According to DFT (r2SCAN), tetragonal Sr2AuZn4Al3 (space group P-4m2) has a volume of the unit cell (10 atoms) of 208.3 Å³.

At the hybrid DFT (HSE06) level, CaZnBiSb (space group I4/mmm) shows a unit cell volume (Z = 4) of 431.8 Å³.

According to HISS, rhombohedral CdIn4Sb4S (space group R3m) has a unit-cell volume (hexagonal axes) of 979.7 Å³ and a number of formula units Z of 3.

According to DFT-PBEsol, orthorhombic FeNi3B2 (space group Fmm2) has a unit cell volume (Z = 4) of 204.9 Å³.

According to HSEsol, CsCl-type TiRu has a cell volume of 27.79 Å³ and a number of formula units Z of 1.

According to DFT-PBE, cubic SrTiO3 (space group Pm-3m) has a unit-cell volume of 61.33 Å³ and a number of formula units Z of 1.

According to DFT (r2SCAN), tetragonal MnO2 (space group P42nm) has a unit cell volume (Z = 2) of 55.22 Å³ and a volume per atom of 9.203 Å³.

According to PBE0, monoclinic Ac2Zr2TaNbO12 (space group P2) has a unit cell volume of 270.7 Å³ and a number of atoms in the cell of 18.

According to SCAN+rVV10, trigonal Ga3BN3As (space group P3m1) has a unit cell volume (Z = 1) of 95.99 Å³.

According to PET-OMat-S (machine-learned potential), rhombohedral In2Ga5P7 (space group R3m) has a unit cell volume (hexagonal axes, 42 atoms) of 941.9 Å³ and a volume per atom of 22.43 Å³.

At the DFT-PBE level, cubic Lu4Se3S (space group Pm-3m) shows a unit cell volume of 173.6 Å³, a number of formula units Z of 1 and a volume per atom of 21.70 Å³.

According to r²SCAN+rVV10, trigonal NaInTaCl6 (space group P-31c) has a unit cell volume of 511.9 Å³ and a number of formula units Z of 2.

According to DFT (r2SCAN), monoclinic Pb3SnTeSSe2 (space group C2/m) has a unit cell volume (32 atoms) of 943.8 Å³.

At the DFT-PBEsol level, NiPdAu3 (space group Cm) shows a unit-cell volume of 152.2 Å³ and a number of formula units Z of 2.

According to PET-OMat-S (machine-learned potential), Al5PAsSb3 (space group R3m) has a cell volume (hexagonal axes, 30 atoms) of 805.9 Å³.

According to DFT-PBEsol, Pt (space group Fm-3m) has a unit-cell volume (4 atoms) of 60.14 Å³ and a volume per atom of 15.03 Å³.

At the DFT-PBE level, cubic Ta3Ni3B (space group Fd-3m) shows a unit cell volume (112 atoms) of 1497 Å³.

At the r²SCAN+U level, orthorhombic CrV2O3F3 (space group Pmn21) shows a volume of the unit cell (Z = 2) of 194.8 Å³ and a volume per atom of 10.82 Å³.

According to DFT (r2SCAN), tetragonal NbMn4Mo5 (space group P4/mmm) (remark: doubtful) has a unit cell volume (Z = 1) of 147.6 Å³ and a volume per atom of 14.76 Å³.

At the SevenNet-l3i5 (machine-learned potential) level, tetragonal CaYSe2 (space group P4/mmm) shows a unit-cell volume of 99.72 Å³, a number of atoms in the cell of 4 and a volume per atom of 24.93 Å³.

At the DFT-PBEsol level, Cd4ZnSeTe4 (space group Cm) shows a cell volume V (20 atoms) of 630.2 Å³.

According to r²SCAN+rVV10, tetragonal Mg2Cd3Se5 (space group I-4m2) has a unit cell volume of 548.2 Å³, a number of formula units Z of 2 and a volume per atom of 27.41 Å³.

At the DFT (LDA) level, monoclinic FePTe (space group P21/c) shows a unit cell volume (Z = 4) of 192.9 Å³.

According to MACE-MPA-0 (machine-learned potential), tetragonal Ba2Zr2N5 (space group P4/mmm) has a cell volume (9 atoms) of 162.8 Å³ and a volume per atom of 18.09 Å³.